Calculated properties

When the Sn dopant in Al24Ga20B4N48 under an applied strain of −1% is calculated with VASP (PBEsol, Makov-Payne), the depth of the thermodynamic transition level ε(+/−) is 0.0401 eV and the photoionisation energy is 0.735 eV.